DFT results

MgHf$_3$CN$_3$ in Pm-3m, #221 by r2SCAN meta-GGA → transparency bandwidth above the lowest plasmon energy 0.00 eV, width of the energy window where the principal components of Re ε differ in sign 0.00 eV, chroma 12, CIE 1976 lightness (L*) 46, redness (a*) 8, color coordinate b* -9